DFT results

GaAlNAs in R3m ([0001]–[11-20] shear strain: +1.2%) was studied in DFT-r2SCAN, where its theoretical electronic band gap equals 0.00 eV.